Simulation summary

| formula | space group | case | method | remark | result | experiment |
|---|---|---|---|---|---|---|
| C20H16N4O4 | P-1 | - | r²SCAN+rVV10 | - | number of electrons in occupied 2p states per C atom 2.5; mean energy of the filled carbon 2p states measured from the valence band edge -6.05 eV; number of electrons in occupied 1s states per H atom 0.6; mean energy of the filled hydrogen 1s states measured from the valence band edge -7.35 eV; number of electrons in occupied 2p states per O atom 4.7; mean energy of the filled oxygen 2p states measured from the valence band edge -4.18 eV | - |
| CuZn2P2O8 | P-1 | -3.6% biaxial strain in the (100) plane, other dimensions held | hybrid DFT (HSE06) | - | maximum atom-resolved spin moment 0.755 Bohr magnetons; strain energy 21.11 meV atom⁻¹; mean in-plane stress (negative in compression) -8.618 GPa | - |
| alpha-CsHF2 | I4/mcm | - | DFT (r2SCAN) | - | bulk modulus B 23 GPa | - |
| monoclinic AgCuSe2 | C2/m | - | DFT (r2SCAN) | - | 4d-projected local density of states at the Fermi level per eV per silver atom 0.090; 3d-projected local density of states at the Fermi level per eV per copper atom 0.12; 4p-projected local density of states at the Fermi level per eV per selenium atom 0.33 | - |
| orthorhombic LuCuO3 | Pnma | - | DFT (r2SCAN) | - | rms displacement u_rms of Lu along [100] at T = 298 K 0.065 angstrom; √⟨u_b²⟩ of Lu at 298 K 0.064 angstrom; rms vibrational amplitude of lutetium in the c direction at 298 K 0.069 angstrom; rms displacement u_rms of Cu along [100] at T = 298 K 0.075 angstrom; √⟨u_b²⟩ of Cu at 298 K 0.059 angstrom; rms vibrational amplitude of copper in the c direction at 298 K 0.062 angstrom | - |
| cubic Hf3Sn | Pm-3n | - | DFT-PBEsol | - | bulk modulus B 118 GPa | - |
| monoclinic C8H16MnN8O6 | P21/c | - | r²SCAN+rVV10 | - | hull distance 189 meV atom⁻¹; energy of cohesion 4.50 eV/atom; ρ_calc 1.69 g/cm3 | - |
| La2Rh3PdGe4 | P-4m2 | - | DFT (r2SCAN) | - | average net Bader charge per La atom 1.60 e; average net Bader charge per Rh atom -0.85 e; average net Bader charge per Pd atom -0.57 e; average net Bader charge per Ge atom -0.02 e | - |
| orthorhombic LiMnPO4 (lithium manganese phosphate) | Pnma | - | HSEsol | - | formation energy -2.46 eV/atom | - |
| monoclinic Hf3P4 | C2/m | - | DFT (r2SCAN) | - | mean radius of the first coordination shell around the phosphorus site 2.607 angstrom | - |
| rhombohedral Na3Cu3P2 | R-3m | - | DFT (r2SCAN) | - | cell volume per atom 18.3 Å³ per atom | - |
| monoclinic C14H15BrO | P21 | - | r²SCAN+rVV10 | - | formation energy -0.10 eV/atom | - |
| cubic ScNiAs | F-43m | lattice fixed to that of ScPdAs | M06-HF | - | computed band gap 4.04 eV | - |
| monoclinic Rb3YAc2Se6 | C2/m | - | r²SCAN+rVV10 | - | d_NN(Y–Se) 2.92 angstrom; d_NN(Ac–Se) 3.11 angstrom; d_NN(Rb–Se) 3.41 angstrom | - |
| rhombohedral HgCdSeS | R3m | - | r²SCAN+SOC | The undoped crystal's own electrons and holes change the coefficient by 10 μV/K or more up to 10¹⁸ per cm³ at 300 K, up to 10¹⁹ at 600 K and up to 10²⁰ at 900 K, and the second set's often at heavier doping and lower temperature too. Those values, of which some even have their sign reversed, hang on the gap, and on giving electrons and holes the same relaxation time. r2SCAN usually makes a gap too narrow. HSE06 gives these bands a gap of 0.58 eV | intrinsic Seebeck coefficient along the a axis at 300 K -180 μV K⁻¹; intrinsic Seebeck coefficient along the a axis at 600 K -106 μV K⁻¹; intrinsic Seebeck coefficient along the a axis at 900 K -81 μV K⁻¹; S_c (undoped, 300 K) -251 μV K⁻¹; S_c (undoped, 600 K) -172 μV K⁻¹; S_c (undoped, 900 K) -151 μV K⁻¹ | - |
| orthorhombic C8H8Cl4N4Pt | Cmce | - | r²SCAN+rVV10 shifted to the HSE06 gap | - | long-wavelength refractive index 1.94; electronic part of the relative permittivity (ε_el) 3.77; refractive index n (λ = 589 nm) 2.01; long-wavelength refractive-index anisotropy 0.203; double refraction for 589 nm light 0.222; Abbe number V_d 18 | - |
| orthorhombic La2SiO4Se | Pbcm | temperature: 600 K | DFT (r2SCAN) | - | wavenumber below which vibrational modes carry 50% of the heat current 58 cm-1; wavenumber below which vibrational modes carry 90% of the heat current 438 cm-1 | - |
| Rb3KBa2Cu2 | P3m1 | - | DFT (r2SCAN) | - | cell volume per atom 58.4 Å³ per atom | - |
| wulfenite (lead molybdate) | I41/a | - | r²SCAN shifted to the HSE06 gap | - | long-wavelength refractive index 2.27; electronic part of the relative permittivity (ε_el) 5.14; refractive index n (λ = 589 nm) 2.36; long-wavelength refractive-index anisotropy 0.081; double refraction for 589 nm light 0.107; Abbe number V_d 18 | refractive index 2.39 (at 633 nm), size of the birefringence 0.121 (wulfenite, at 589 nm) |
| triclinic Ca8Fe5W3O24 | P-1 | - | r²SCAN+U | metallic, and in good metals electrons carry most of the heat | Pugh's ductility index (B/G) 1.95; speed of longitudinal sound waves 7.08 km/s; shear wave velocity 3.91 km/s; average sound velocity 4.35 km/s; Debye temperature 573 K; κ_ph,min 1.6 W/(m K) | - |
| monoclinic KRhHfS3 | P21/m | - | DFT (r2SCAN) | - | imaginary dielectric function ε_2 (interband only) at 0.5 eV 2.3; imaginary dielectric function ε_2 (interband only) at 0.75 eV 12; imaginary dielectric function ε_2 (interband only) at 1 eV 6.5; imaginary dielectric function ε_2 (interband only) at 1.25 eV 8.4; imaginary dielectric function ε_2 (interband only) at 1.5 eV 6.6; imaginary dielectric function ε_2 (interband only) at 2 eV 2.6 | - |
| rhombohedral Ca2Pd3In | R-3m | - | DFT (r2SCAN) | - | width of the hyperbolic region 0.00 eV; interband ε_2 averaged over 800–2500 nm 39 | - |
| orthorhombic Mg22SnTe24 | Amm2 | - | DFT (r2SCAN) | - | cell volume per atom 34.2 Å³ per atom | - |
| NbOsB | Pbam | - | DFT (r2SCAN) | - | formation energy -0.59 eV/atom | - |
| Rh2MoO6 | P42/mnm | - | DFT (r2SCAN) | - | average Bader volume per Rh atom 11.4 Å^3; average Bader volume per Mo atom 8.8 Å^3; average Bader volume per O atom 10.8 Å^3 | - |
| C12H7CeN2O7 | Cc | - | r²SCAN+rVV10 | - | average net Bader charge per Ce atom 2.30 e; average net Bader charge per C atom 0.57 e; average net Bader charge per O atom -1.27 e; average net Bader charge per N atom -1.33 e; average net Bader charge per H atom 0.33 e | - |
| monoclinic SrGe3Se4 | Pm | - | r²SCAN+rVV10 shifted to the HSE06 gap | - | computed excess of the optical onset over the energy gap 0.05 eV; direct absorption onset at α = 10 μm⁻¹ 1.78 eV; α at 589 nm (direct transitions only) 18 per μm; photovoltaic efficiency limit of a 0.5 μm film from direct optical transitions 27.6 % | - |
| trigonal RbK2GdV2O8 | P-3m1 | - | DFT (r2SCAN) | has imaginary modes | most negative phonon frequency -36 cm-1; ω_max 996 cm-1; frequency of the highest longitudinal optical (LO) mode at the Γ point 992 cm-1 | - |
| monoclinic La4N2S3 | C2/m | - | r²SCAN+rVV10 | - | formation energy -2.22 eV/atom | - |
| garnet YAG | Ia-3d | migration of the Sb interstitial, q = -1 | DFT (r2SCAN) | In r2SCAN a form with the displaced host atom further from the guest, or the host further rearranged, lies up to 0.4 eV below the lowest compact form; The lowest form's or the saddle's largest moves, in the smaller cell and then in HSE06, add up to over 0.8 Å, so HSE06's value is less sure | three-dimensional migration energy 0.72 eV | - |
| Sb(0001) on an YAlO3(001) (orthorhombic perovskite structure) substrate | - | - | r²SCAN+rVV10 with HSE06 band edges | - | electron injection barrier 3.93 eV | - |
| Ti4AuIn3 | P4/mmm | - | DFT (r2SCAN) | - | total DOS at the Fermi energy calculated with SOC 0.57 per eV per atom | - |